crystal; symmetry; method; result
P4N4Cl8; P-4, No. 81; r²SCAN+D4; volume of the unit cell (16 atoms) 412.2 Å³
SrMgAu2Si2; P-3m1; optPBE-vdW; volume of the conventional unit cell (6 atoms) 125.1 Å³
PdNiCoWSi8; R3m, No. 160; DFT-PBE; "volume of the conventional unit cell (hexagonal axes, Z = 3) 524.7 Å³; volume per atom 14.57 Å³"
orthorhombic perovskite RhSmO3; -; DFT-r2SCAN; "unit cell volume 237.2 Å³; number of formula units Z 4"
PdMnO4; P2_1/c, No. 14; r²SCAN+U; unit cell volume (Z = 2) 118.2 Å³
AlIn2SbAs2; Cm, No. 8; TPSS; unit cell volume (12 atoms) 348.3 Å³
CuMg2CdO4; Pm, No. 6; PET-OMat-S (machine-learned potential); "volume of the unit cell 105.9 Å³; number of atoms in the cell 8; volume per atom 13.23 Å³"
Ti4MnN5; I4/mmm, No. 139; DFT-r2SCAN; conventional cell volume (Z = 2) 189.4 Å³
AuBa4; Pm-3m, No. 221; vdW-DF-C09; "unit-cell volume (Z = 1) 245.4 Å³; volume per atom 49.08 Å³"
PbO; Pmn21; DFT (LDA); "unit cell volume 70.76 Å³; number of atoms in the cell 4; volume per atom 17.69 Å³"
Ag4Yb; I4/m, No. 87; DFT-r2SCAN; unit cell volume (Z = 2) 193.1 Å³
TiAs2O7; C2/c; DFT-r2SCAN; cell volume V (Z = 4) 505.2 Å³
Os2EuGe2; I4/mmm, No. 139; DFT-r2SCAN; volume of the conventional unit cell (10 atoms) 184.5 Å³
lithium strontium orthosilicate; P3_121, No. 152; r²SCAN+rVV10; "cell volume V 267.8 Å³; number of formula units Z 3"
MnKCs2F6; Fm-3m, No. 225; r²SCAN+D4; unit cell volume (Z = 4) 732.0 Å³
spinel magnesium indium oxide; Fd-3m, No. 227; DFT-PBEsol; "unit cell volume (56 atoms) 717.1 Å³; volume per atom 12.81 Å³"